First-principles data

## Sc3RuZn8 (R3m)
r²SCAN results
permittivity at 633 nm (ε1): -0.02
permittivity at 633 nm (ε2): 21

## Sc4SnAsSe2 (P2/m)
r²SCAN results
permittivity at 633 nm (ε1): 4.4
permittivity at 633 nm (ε2): 12

## LaMg4Pt (Pmma)
r²SCAN results
permittivity at 633 nm (ε1): -12
permittivity at 633 nm (ε2): 16

## Ti$_2$NbP$_2$ (P4/mbm, No. 127)
r²SCAN results
permittivity at 633 nm (ε1): -1.2
permittivity at 633 nm (ε2): 17

## HfIrPdAl (F$\bar{4}$3m, No. 216)
r²SCAN results
permittivity at 633 nm (ε1): 0.54
permittivity at 633 nm (ε2): 13

## YMg$_{11}$Rh (C2/m, No. 12)
r²SCAN results
permittivity at 633 nm (ε1): -11
permittivity at 633 nm (ε2): 18

## Sc3TiCo4 (P4/mmm)
r²SCAN results
permittivity at 633 nm (ε1): 13
permittivity at 633 nm (ε2): 17

## Cu$_5$Ga (R32, No. 155)
r²SCAN results
permittivity at 633 nm (ε1): -19
permittivity at 633 nm (ε2): 9.2

## LaCuGe$_3$ (Cmmm, No. 65)
r²SCAN results
permittivity at 633 nm (ε1): -2.8
permittivity at 633 nm (ε2): 16

## Zr3InN (Cmcm)
r²SCAN results
permittivity at 633 nm (ε1): 3.2
permittivity at 633 nm (ε2): 18

## La2PdPt4Al3 (P-4m2)
r²SCAN results
permittivity at 633 nm (ε1): -6.2
permittivity at 633 nm (ε2): 16

## AuGaSn (P$\bar{1}$, No. 2)
r²SCAN results
permittivity at 633 nm (ε1): -14
permittivity at 633 nm (ε2): 36

## Hf$_5$Ru$_4$Ag (P4/mmm, No. 123)
r²SCAN results
permittivity at 633 nm (ε1): 4.4
permittivity at 633 nm (ε2): 20

## Ag$_2$Ga$_5$ (C2/m, No. 12)
r²SCAN results
permittivity at 633 nm (ε1): -30
permittivity at 633 nm (ε2): 28

## Zn$_2$Sn (Imm2, No. 44)
r²SCAN results
permittivity at 633 nm (ε1): -22
permittivity at 633 nm (ε2): 30

## SrNi$_2$Al$_3$ (Cmcm, No. 63)
r²SCAN results
permittivity at 633 nm (ε1): 1.1
permittivity at 633 nm (ε2): 14

## Co$_2$Al (Cmcm, No. 63)
r²SCAN results
permittivity at 633 nm (ε1): -3.3
permittivity at 633 nm (ε2): 15

## Pt8Ga2Sn (C2/m)
r²SCAN results
permittivity at 633 nm (ε1): -5.7
permittivity at 633 nm (ε2): 21

## Lu$_3$As$_2$Se (P$\bar{3}$m1, No. 164)
r²SCAN results
permittivity at 633 nm (ε1): 7.8
permittivity at 633 nm (ε2): 2.5

## CaPtZn (P6$_3$/mmc, No. 194)
r²SCAN results
permittivity at 633 nm (ε1): -4.6
permittivity at 633 nm (ε2): 19

## Nb$_2$RhIr$_9$ (P4/mmm, No. 123)
r²SCAN results
permittivity at 633 nm (ε1): -0.40
permittivity at 633 nm (ε2): 44

## La$_4$PNSe$_2$ (P2/m, No. 10)
r²SCAN+rVV10 results
permittivity at 633 nm (ε1): 3.3
permittivity at 633 nm (ε2): 1.2

## La2GeSi (Amm2)
r²SCAN results
permittivity at 633 nm (ε1): 5.7
permittivity at 633 nm (ε2): 16

## Cu$_5$Te$_6$ (C2/m, No. 12)
r²SCAN results
permittivity at 633 nm (ε1): -12
permittivity at 633 nm (ε2): 5.2

## YbAg2Si2 (I4/mmm)
r²SCAN results
permittivity at 633 nm (ε1): 1.0
permittivity at 633 nm (ε2): 13

## EuAl$_2$Ge$_2$ (P$\bar{3}$m1, No. 164)
r²SCAN results
permittivity at 633 nm (ε1): 13
permittivity at 633 nm (ε2): 11

## HfRh (Pnma, No. 62)
r²SCAN results
permittivity at 633 nm (ε1): 4.9
permittivity at 633 nm (ε2): 19

## YGa$_6$Al (P4/mmm, No. 123)
r²SCAN results
permittivity at 633 nm (ε1): -40
permittivity at 633 nm (ε2): 36

## La$_2$MgPt$_3$Ge$_4$ (P$\bar{4}$m2, No. 115)
r²SCAN results
permittivity at 633 nm (ε1): 2.1
permittivity at 633 nm (ε2): 12

## NbCoAl$_5$ (P4/mmm, No. 123)
r²SCAN results
permittivity at 633 nm (ε1): 1.9
permittivity at 633 nm (ε2): 17

## ScCrRh$_2$ (P4/mmm, No. 123)
r²SCAN results
permittivity at 633 nm (ε1): -3.1
permittivity at 633 nm (ε2): 23

## CaNi$_4$Ga$_8$ (I4/mmm, No. 139)
r²SCAN results
permittivity at 633 nm (ε1): -1.3
permittivity at 633 nm (ε2): 17